DFT results

PBEsol gives ordered ZnS0.8Te0.2 (P3m1) a compression modulus of 70 GPa. r2SCAN gives CaPd2GeSi (I4mm) a compression modulus of 106 GPa. r²SCAN+rVV10 predicts that Tl2HfSe3 (P21/m) has a compression modulus of 35 GPa. vdW-DF3-opt1 gives HgAsSb (P3m1) a compression modulus of 31 GPa.